Computed values

We ran r2SCAN+U on Ba3MgFe2O9 in P-3m1 and found that its shortest Fe–O distance is 1.84 angstrom, its shortest Mg–O distance is 2.11 angstrom and its shortest Ba–O distance is 2.79 angstrom.
We ran r2SCAN on ScFe2RuC in P4/mmm and found that its average volume per atom is 12 Å³ per atom.